Simulation summary

[DFT (r2SCAN)] orthorhombic ThFe5P3 (Pnma): average Bader charge of Th = 1.75 e, average Bader charge of Fe = 0.36 e, average Bader charge of P = -1.18 e
[r²SCAN+rVV10] rhombohedral Bi6GeTe10 (R-3m): average Bader charge of Bi = 0.77 e, average Bader charge of Ge = 0.48 e, average Bader charge of Te = -0.51 e